First-principles data

orthorhombic SmBiW2O9 (Pnma) by MS2 => cell volume (52 atoms) 731.1 Å³
triclinic BiNpO4(OH)2 (P-1) by r2SCAN => cell volume 128.7 Å³, number of atoms in the cell 10
triclinic GeW9O30 (P-1) by r2SCAN+U => cell volume (Z = 2) 1061 Å³
Mg11Ni4Sn9 (Cmmm) by r2SCAN => cell volume (48 atoms) 974.4 Å³
Mg3AgCu2 (P4/mmm) by SOGGA11 => cell volume (6 atoms) 105.0 Å³
tetragonal ordered Si0.5Sn0.5 (I-4m2) by PBE => cell volume 89.56 Å³, number of atoms in the cell 4
hexagonal Sn5W8O22 (P63/m) by HSE06 => cell volume 972.3 Å³, number of atoms in the cell 70
monoclinic Bi2Sb2Se3Te3 (Cm) by PET-MAD-S 1.6+D3(BJ) (machine-learned potential) => cell volume 615.5 Å³, number of formula units Z 2, volume per atom 30.77 Å³